| Crystal | Space group | Case | measured | Functional | Remark | Result |
|---|---|---|---|---|---|---|
| NiSc2O5 | P21/m | - | - | r2SCAN+U | - | volume 11 Å³ per atom |
| FeSi-type MnSi | - | - | band gap 0 eV (a metal, no gap) | r²SCAN | - | calculated band gap 0.0 eV |
| SnF$_3$ | Fm$\bar{3}$m | - | - | r²SCAN | - | formation energy -2.6 eV per atom |
| 27H-SiC | P3m1 | - | - | r²SCAN | signs depend on the cell's orientation | ions' part of the Pockels coefficient (r51) -0.25 pm/V; ions' part of the Pockels coefficient (r13) -0.27 pm/V; ions' part of the Pockels coefficient (r33) 0.69 pm/V; ions' part of the Pockels coefficient (r22) -0.04 pm/V |
| B1 MgO | - | Sc–Ga complex (ScMg–GaMg) | - | HSE | shallow levels aren't counted | highest stable charge 2 e; lowest stable charge -1 e |
| AlCuPdNi | I$\bar{4}$m2 | - | - | r²SCAN | - | interband ε2 (3 eV) 9.0; interband ε2 (5 eV) 5.3 |
| Ta$_4$Cu$_2$O$_{11}$ | C2 | - | - | r2SCAN+U | - | density 8.15 g/cm³; energy above competing phases 25 meV/atom |
| PtPd$_2$Ta | P4/mmm | - | - | r²SCAN | - | volume 15 Å³ per atom |
| CuBa$_2$N$_2$ | I4/mmm | - | - | r²SCAN | - | width of hyperbolic range 0.84 eV; mean interband ε2 from 800 to 2500 nm 5.1 |
| Pt$_5$Co$_3$ | Cmmm | - | - | r2SCAN + SOC | - | spin magnetisation 0.88 T |
| C5H7N5O6 | P-1 | - | - | r2SCAN+rVV10 | - | distance to the next valence band 0.03 eV |
| ScCoLa$_2$O$_6$ | Fm$\bar{3}$m | - | - | r2SCAN+U | - | electron density of states mass 1.5 m_e; effective density of conduction states at 300 K 4.7e+19 per cm³; distance to the next conduction band 0.00 eV; hole mass 5.0 m_e; hole density of states mass 17 m_e; effective density of valence states at 300 K 1.7e+21 per cm³ |
| CaSb2S4 | C2 | - | - | r2SCAN+rVV10 and r2SCAN | - | strongest infrared line 209 cm-1; strongest infrared line's intensity 406 km/mol; total infrared intensity 3877 km/mol; highest polar longitudinal frequency 361 cm-1 |
| Ni$_2$La$_2$AsP | P$\bar{6}$m2 | - | - | r²SCAN | - | mean Bader basin volume (La) 21.1 Å³; mean Bader basin volume (Ni) 15.8 Å³; mean Bader basin volume (As) 23.2 Å³; mean Bader basin volume (P) 22.0 Å³ |
| Y6PTe3Se2 | C2/m | - | - | r2SCAN+rVV10 | - | states at Fermi level with spin-orbit coupling 0.38 per eV per atom |
| InNaSe$_2$ | R$\bar{3}$m | - | - | r²SCAN | - | gap slope with pressure 3.9 meV/GPa; calculated gap slope with log volume -0.16 eV; calculated least direct gap slope with log volume -0.69 eV; hydrostatic bulk modulus 42.5 GPa |
| AlGa$_6$Mg | P4/mmm | external pressure of 2.5 GPa | - | AM05 | - | density of states within about 0.2 eV of the Fermi level 0.363 states/eV per atom |
| Cu$_2$CsICl$_2$ | P2$_1$/m | mobile holes (h⁺) | - | r2SCAN + SOC | - | Seebeck coefficient at 900 K (doping 1e+18 per cm³) 786 μV/K; Seebeck coefficient at 900 K (doping 1e+19 per cm³) 588 μV/K; Seebeck coefficient at 900 K (doping 1e+20 per cm³) 390 μV/K; Seebeck coefficient at 900 K (doping 1e+21 per cm³) 196 μV/K |
| GaNbO4 | F-43m | - | - | HSE06+BSE | - | binding energy of the lowest direct exciton 2.559 eV; energy of the lowest bright exciton 4.260 eV; refractive index at 589 nm with excitons 1.678 |
| SnIn$_3$Ag$_4$Ba$_2$ | P$\bar{4}$m2 | (001) slab, In-terminated, with 2 Ag beneath | - | r²SCAN | - | work function 4.0 eV |
| Cu(OH)F | P21/c | - | - | r2SCAN+U+rVV10 | - | Neel temperature 8.3 K; mean field temperature 16 K; Curie Weiss temperature 11 K; magnon bandwidth 16 meV; fastest magnon speed 0.92 km/s; slowest magnon speed 0.33 km/s |
| Ta/ZrO$_2$ | - | - | - | r2SCAN with HSE06 band edges | a learned potential made the glass; doubtful | hole barrier 3.948 eV |
| Al$_4$CoSc$_2$Si$_2$ | I4/mmm | - | - | r²SCAN | - | states at the Fermi level per eV per atom of its element (Sc 3d) 0.51; states at the Fermi level per eV per atom of its element (Co 3d) 0.29; states at the Fermi level per eV per atom of its element (Al 3p) 0.095; states at the Fermi level per eV per atom of its element (Si 3p) 0.11 |
| Nb$_2$Ba$_3$O$_5$S$_2$ | I4/mmm | - | - | r²SCAN | - | volume 18 Å³ per atom |